pyrochlore Ta2Pb2O7, (311) facet by r2SCAN meta-GGA => E_surf 0.7 J/m²
ZnN2O2F4 in C2/m, (100) surface by r2SCAN+rVV10 => E_surf 0.2 J/m²
Ga2SnGeS6 in Fdd2, (001) surface by r2SCAN+rVV10 (remark: may be polar) => E_surf 0.4 J/m²
WRb2S4 in No. 62, (101) facet, top layer 2 S, then Rb by r2SCAN+rVV10 => E_surf 0.3 J/m²
SnPd3Mg6 in No. 164, (01-11) facet by r2SCAN meta-GGA => E_surf 0.9 J/m²
Sn3Ga5In7Zr5 in No. 66, (061) facet by r2SCAN meta-GGA => E_surf 1.0 J/m²
RuNiW2 in No. 63, (110) facet, spin-restricted by r2SCAN meta-GGA => E_surf 2.8 J/m²
Mg2NCl in No. 166, (0001) facet by r2SCAN meta-GGA (remark: may be polar) => E_surf 1.6 J/m²